Calculated properties

[r2SCAN+U] Rb₂FeAuF₆ (space group I4/m, no. 87): conventional cell volume (Z = 2) = 354.4 Å³
[r2SCAN] GdNiAl₄ (space group Cmcm, no. 63): conventional cell volume (24 atoms) = 412.6 Å³
[PBE] BeAl2O4 (space group P21/m): conventional cell volume = 148.1 Å³, number of formula units Z = 2, volume per atom = 10.58 Å³
[revTPSS] Tl₃CuNb₂Se₁₂ (space group P2₁/c, no. 14): conventional cell volume (Z = 4) = 1931 Å³, volume per atom = 26.82 Å³